Simulation summary

orthorhombic thallium tetrafluoroberyllate [Pnma], conduction electrons / r2SCAN + SOC / Seebeck coefficient S at T = 900 K and doping concentration 1e+18 cm⁻³: -699 μV/K / Seebeck coefficient S at T = 900 K and doping concentration 1e+19 cm⁻³: -501 μV/K / Seebeck coefficient S at T = 900 K and doping concentration 1e+20 cm⁻³: -307 μV/K / Seebeck coefficient S at T = 900 K and doping concentration 1e+21 cm⁻³: -135 μV/K
tetragonal Mg-Ta-Ni compound MgTaNi2 [P4/mmm] / r2SCAN meta-GGA / volume-normalised absorption cross-section of a small spherical particle in water over 400–700 nm: 19 μm²/μm³ / volume-normalised absorption cross-section of a small spherical particle in water over 700–1350 nm: 5.2 μm²/μm³
tetragonal hafnium(IV) silicate [I41/amd], P incorporated on the Si sublattice paired with a H interstitial defect / HSE06 hybrid DFT (remark: the host may rearrange around P_Si–H_i(-6); some electrons of P_Si–H_i(-6) may be the host's own; P_Si–H_i(-6) may not be converged) / total spin moment for q = -6: 0 μB
monoclinic Cs2MnPu2Se6 (cesium manganese plutonium selenide) [C2/m] / r2SCAN+rVV10 / average QTAIM atomic volume of Cs: 38.2 Å3 / average QTAIM atomic volume of Mn: 12.7 Å3 / average QTAIM atomic volume of Pu: 20.1 Å3 / average QTAIM atomic volume of Se: 36.1 Å3